Computed values

r²SCAN predicts that the (110) surface of AuZn2Ga (P4/mmm) (12.3 Å film) has an average nearest-neighbor distance of 2.578 Å, a film thickness (nucleus to nucleus) of 10.16 Å and a minimum atomic pair distance r_min of 2.547 Å. GGA-PBEsol gives Ir3Mo (Cmcm, No. 63) (on the lattice of MnIr3) an average nearest-neighbor distance of 2.636 Å and an average Mo-site bond length (12 nearest neighbors) of 2.663 Å.